GGA-PBEsol predicts that ScHf₂N₂ in Immm, #71 has a unit cell volume of 137.4 Å³ and a number of formula units Z of 2. r²SCAN predicts that ZrGe₂SiO₈ in C2/m, #12 has a unit cell volume (Z = 2) of 232.9 Å³. r²SCAN gives Sb₃AsO₆ in P1̄, #2 a unit cell volume of 356.0 Å³ and a number of atoms in the cell of 20. r²SCAN gives V3AlC2 in P63/mmc a unit cell volume of 130.6 Å³ and a number of formula units Z of 2. WC gives HfCr₂SiC₄ in P3m1, #156 a unit cell volume (8 atoms) of 91.27 Å³ and a volume per atom of 11.41 Å³. HSE gives TiWMn₄ in P3̄m1, #164 a unit cell volume (12 atoms) of 144.1 Å³. LDA gives antifluorite Na₂Se a unit cell volume of 294.4 Å³, a number of formula units Z of 4 and a volume per atom of 24.53 Å³. MACE-MPA-0 (machine-learned potential) predicts that In₂Ga₂PSb₃ in Cm, #8 has a unit cell volume of 486.5 Å³ and a number of formula units Z of 2.